First-principles data

At the r2SCAN level, YMnCo (space group No. 74) shows a Re(ε) at 633 nm of -3.6 and an imaginary part of the relative permittivity at 633 nm of 22. According to r2SCAN, BaMg2Rh (space group No. 63) has a Re(ε) at 633 nm of -6.3 and an imaginary part of the relative permittivity at 633 nm of 15. At the r2SCAN level, Mg3CuAu2 (space group No. 65) shows a Re(ε) at 633 nm of -29 and an imaginary part of the relative permittivity at 633 nm of 15. According to r2SCAN, HfTa2Ru3 (space group No. 123) has a Re(ε) at 633 nm of 12 and an imaginary part of the relative permittivity at 633 nm of 15. At the r2SCAN level, Sr2MgAu4Ge3 (space group P-4m2) shows a Re(ε) at 633 nm of 1.5 and an imaginary part of the relative permittivity at 633 nm of 15. At the r2SCAN level, Sc3Rh4Cu (space group No. 166) shows a Re(ε) at 633 nm of -4.0 and an imaginary part of the relative permittivity at 633 nm of 16. At the r2SCAN level, CaScAl4 (space group No. 216) shows a Re(ε) at 633 nm of 9.7 and an imaginary part of the relative permittivity at 633 nm of 28. At the r2SCAN level, VFeRuIr (space group No. 47) shows a Re(ε) at 633 nm of 1.2 and an imaginary part of the relative permittivity at 633 nm of 42. At the r2SCAN level, Sc4SbSe2S (space group No. 10) shows a Re(ε) at 633 nm of 0.81 and an imaginary part of the relative permittivity at 633 nm of 6.6. According to r²SCAN+rVV10, Cs2AgSnCl6 (space group No. 139) has a Re(ε) at 633 nm of 4.6 and an imaginary part of the relative permittivity at 633 nm of 0.96. According to r²SCAN+rVV10, Zr5P2Te4 (space group No. 166) has a Re(ε) at 633 nm of 4.0 and an imaginary part of the relative permittivity at 633 nm of 16. At the r2SCAN level, Ca4Zr3TaN8 (space group No. 166) shows a Re(ε) at 633 nm of 5.9 and an imaginary part of the relative permittivity at 633 nm of 0.18. At the r2SCAN level, La2Ir3CuSn4 (space group No. 115) shows a Re(ε) at 633 nm of -2.4 and an imaginary part of the relative permittivity at 633 nm of 14. At the r2SCAN level, ZrIr5Al4 (space group No. 123) shows a Re(ε) at 633 nm of 4.8 and an imaginary part of the relative permittivity at 633 nm of 19. At the r2SCAN level, W2Ir3Ga (space group No. 123) shows a Re(ε) at 633 nm of 7.7 and an imaginary part of the relative permittivity at 633 nm of 30. According to r2SCAN, YNi4Pd (space group No. 216) has a Re(ε) at 633 nm of -7.7 and an imaginary part of the relative permittivity at 633 nm of 21. At the r2SCAN level, Y2PtAu3Ga4 (space group No. 115) shows a Re(ε) at 633 nm of -7.1 and an imaginary part of the relative permittivity at 633 nm of 16. According to r2SCAN, Y2TiRh4Ge3 (space group No. 115) has a Re(ε) at 633 nm of 4.8 and an imaginary part of the relative permittivity at 633 nm of 19. At the r2SCAN level, BaIn6Sn2 (space group No. 123) shows a Re(ε) at 633 nm of -24 and an imaginary part of the relative permittivity at 633 nm of 27. According to r2SCAN, Ti2PtZn2 (space group No. 139) has a Re(ε) at 633 nm of 1.3 and an imaginary part of the relative permittivity at 633 nm of 21. According to r2SCAN, Zr2RhPd5 (space group No. 55) has a Re(ε) at 633 nm of 28 and an imaginary part of the relative permittivity at 633 nm of 40. According to r2SCAN, IrCu2 (space group No. 12) has a Re(ε) at 633 nm of -3.9 and an imaginary part of the relative permittivity at 633 nm of 25. At the r2SCAN level, ordered Sr0.75Ca0.25Pd2 (space group No. 160) shows a Re(ε) at 633 nm of -3.7 and an imaginary part of the relative permittivity at 633 nm of 22. At the r²SCAN+rVV10 level, SbAs2 (space group No. 12) shows a Re(ε) at 633 nm of 11 and an imaginary part of the relative permittivity at 633 nm of 10.